Simulation summary

The neutral Sr vacancy (V_{Sr}) in Sr₃In₂P₄ (#58) (site 4g at 0.29 0.2 0, Sr-rich) was studied in r²SCAN+rVV10, where its defect formation energy equals 4.85 eV.
Within r2SCAN, a neutral Si-on-Co antisite defect (Si_{Co}) in Co₂AlSi (#225) (32-atom cell, from the pure elements) is found to have a defect formation energy of 3.07 eV.
Neutral O at an interstitial site (Oᵢ) in PdPtGe (#129) (24-atom cell, from the pure elements) was studied in PBEsol, where its defect formation energy equals -0.25 eV.
Within HSE06, a neutral Mn interstitial in Na2MnSiO4 (Pc) (32-atom cell, from the pure elements) (remark: doubtful: it includes the strain energy of another functional's geometry) is found to have a defect formation energy of 4.86 eV.
A neutral Zn vacancy (site 1 of 3) in SrAg6Zn6 (C2/m) (26-atom cell, from the pure elements) was studied in HSE06 (remark: doubtful: it includes the strain energy of another functional's geometry), where its defect formation energy equals 0.82 eV.
A neutral In interstitial in In6P2AsSb3 (Pmm2) (24-atom cell, from the pure elements) was studied in r²SCAN+SOC (remark: doubtful: it includes the strain energy of another functional's geometry), where its defect formation energy equals 2.12 eV.
Within r2SCAN, the neutral S vacancy (V_{S}) in TlMo₃S₃ (#176) (S-rich) is found to have a defect formation energy of 3.50 eV.
A neutral C interstitial in Hf3Zr4N7 (C2/m) (42-atom cell, from the pure elements) was studied in PBEsol, where its defect formation energy equals 4.21 eV.
The neutral Si vacancy (V_{Si}) (next to 1 Mo, 1 Nb, 5 Si and 3 W) in Nb₂WMoSi₈ (#35) (36-atom cell, from the pure elements) was studied in MACE-MPA-0 (machine-learned potential), where its defect formation energy equals 1.97 eV.
A neutral Pt-on-In antisite in SrPtAuIn (R3m) (32-atom cell, from the pure elements) was studied in PBEsol, where its defect formation energy equals 0.38 eV.
Within MACE-MPA-0 (machine-learned potential), a neutral Sr interstitial in Cs2SrCdCl6 (Fm-3m) (30-atom cell, from the pure elements) is found to have a defect formation energy of 0.09 eV.
The neutral Se vacancy (V_{Se}) in MoSe₂ (#160) (Se-rich) was studied in HSE06+D3, where its defect formation energy equals 3.32 eV.
A neutral Te vacancy in Ti2Te (C2/m) (site 4i at 0.43 0 0.8, Te-rich) was studied in r2SCAN, where its defect formation energy equals 3.29 eV.
Within PBEsol, a neutral Ba vacancy (10-fold site) in Ba3VO5 (I4/mcm) (36-atom cell, from the pure elements) is found to have a defect formation energy of 1.79 eV.
A neutral H interstitial in AuNbS3 (Cmcm) (30-atom cell, from the pure elements) was studied in PBEsol, where its defect formation energy equals 0.49 eV.
The neutral O vacancy (V_{O}) in Al₂WO₆ (#150) (O-rich) was studied in r²SCAN+U, where its defect formation energy equals 5.81 eV.